r2SCAN run on Mn2FeGe3 [Cmmm] finished: net moment per formula unit = 6.16 μB
r2SCAN+U run on CuMgF4 [Cmmm] finished: net moment per formula unit = 0.00 μB
PBE run on PdCo5GeSi5 [Pmm2] (remark: another spin order may be lower) finished: net moment per formula unit = 2.10 μB
PBE run on MnPtNiGe [F-43m] (remark: another spin order may be lower) finished: net moment per formula unit = 4.00 μB
r2SCAN+U run on Ca3Co2O6 [C2/c] (remark: the magnetic order is undecided) finished: net moment per formula unit = 4.00 μB
PBEsol run on InTiNbN4 [Ima2] finished: net moment per formula unit = 0.00 μB
r2SCAN run on LiInSn5 [I-4m2] finished: net moment per formula unit = 0.00 μB
r2SCAN run on SmNi2Si2 [I4/mmm] (remark: 4f moments left out) finished: net moment per formula unit = 0.00 μB
r2SCAN run on LuNiIn [P-62m] finished: net moment per formula unit = 0.00 μB
r2SCAN+rVV10 run on Y4SbTe3 [Pm-3m] finished: net moment per formula unit = 0.00 μB
AM05 run on ScFeTe3 [Pm-3m] (remark: doubtful; another spin order may be lower) finished: net moment per formula unit = 2.62 μB
r2SCAN run on LaMgCu [P-62m] finished: net moment per formula unit = 0.00 μB
r2SCAN run on Sc2NiSi2 [P4/mbm] finished: net moment per formula unit = 0.00 μB
r2SCAN+rVV10 run on Nd10Bi5O11 [I4/m] (remark: 4f moments left out; the magnetic order is undecided) finished: net moment per formula unit = 0.73 μB
r2SCAN run on RbBiF4 [P4/mmm] finished: net moment per formula unit = 0.00 μB
HSE06+D3(BJ) run on VWS4 [Amm2] (remark: doubtful; another spin order may be lower) finished: net moment per formula unit = 0.99 μB